Calculated properties

compound & symmetry & theory & result \\
\hline
orthorhombic tungsten molybdenum rhenium carbide W5Mo4Re3C12 & Amm2, orthorhombic & r2SCAN & conventional cell volume (Z = 2) 492.5 Å³ \\
InSbTe3 & P21/m & r2SCAN+rVV10 & unit-cell volume (10 atoms) 323.3 Å³ \\
Rb4TaNb3N8 & P-4 & SevenNet-l3i5 (machine-learned potential) & volume of the unit cell 326.9 Å³; number of formula units Z 1 \\
rhombohedral C2 O6 Pb1 & R-3, rhombohedral & r2SCAN & conventional cell volume (hexagonal axes) 339.4 Å³; number of atoms in the cell 27 \\
tetragonal Ru2MoAl intermetallic & P4/mmm, tetragonal & r2SCAN & unit-cell volume 55.60 Å³; number of atoms in the cell 4 \\
Ag2CO3 & P21/m & PET-MAD-S 1.6 (machine-learned potential) & volume of the conventional unit cell 150.2 Å³; number of formula units Z 2 \\
MoAl5 & R32 & HSE06 & unit cell volume (hexagonal axes) 273.2 Å³; number of atoms in the cell 18 \\
orthorhombic potassium copper zirconium sulfide KCuZrS3 & Cmcm, orthorhombic & r2SCAN+rVV10 & unit cell volume 506.6 Å³; number of formula units Z 4 \\
moganite (SiO2) & C2/c & r2SCAN & unit cell volume (36 atoms) 455.3 Å³; volume per atom 12.65 Å³ \\
tetragonal FeCo5In4 intermetallic & P4/mmm, tetragonal & r2SCAN & unit cell volume 143.3 Å³; number of formula units Z 1 \\
cubic TiIrPdCu intermetallic & F-43m, cubic & r2SCAN & unit cell volume 223.4 Å³; number of atoms in the cell 16 \\
monoclinic K1 O12 P4 Tb1 & P21, monoclinic & r2SCAN & conventional cell volume (36 atoms) 474.8 Å³ \\
Ba2AsH & P4/nmm & r2SCAN & cell volume (Z = 2) 230.4 Å³; volume per atom 28.80 Å³ \\
K2MgGeO4 & F-43m & MACE-MPA-0 (machine-learned potential) & cell volume V 605.9 Å³; number of atoms in the cell 32 \\
cubic As2 Cd4 I3 & Pa-3, cubic & HSE06 & volume of the unit cell 2295 Å³; number of atoms in the cell 72; volume per atom 31.87 Å³ \\
RbLi2YCl6 & R-3 & PBEsol & unit cell volume (hexagonal axes) 850.4 Å³; number of formula units Z 3 \\
NaGaSn2 & C2221 & r2SCAN+rVV10 & volume of the conventional unit cell 424.2 Å³; number of atoms in the cell 16 \\
rhombohedral gallium aluminum phosphide Ga4AlP5 & R3m, rhombohedral & LDA & unit-cell volume (hexagonal axes) 592.2 Å³; number of formula units Z 3 \\
TaNb2TiC3 & R3m & PBE & volume of the unit cell (hexagonal axes) 258.3 Å³; number of atoms in the cell 21 \\
TiWRh2 & P4/mmm & PBEsol & volume of the unit cell (Z = 1) 57.74 Å³ \\
K2NaCl3 & I4/mmm & PET-MAD-S 1.6 (machine-learned potential) & unit cell volume 339.2 Å³; number of atoms in the cell 12; volume per atom 28.27 Å³ \\
tetragonal Zr2MoAg intermetallic & P4/mmm, tetragonal & r2SCAN & unit cell volume (4 atoms) 77.80 Å³ \\
rhombohedral yttrium zirconium phosphide YZrP2 & R-3m, rhombohedral & PBEsol & volume of the conventional unit cell (hexagonal axes, 12 atoms) 236.5 Å³; volume per atom 19.71 Å³ \\
Sc3PBi2 & P-3m1 & PBEsol & unit cell volume (6 atoms) 139.0 Å³ \\